Computed values

With HSE06 + SOC, we obtain for stannite Cu2HgGeTe4 in I-42m a mh* in the heaviest direction of 0.40 m0, a density of states effective mass of holes of 0.36 m0 and a 300 K effective density of valence-band states NV of 5.3e+18 cm⁻³.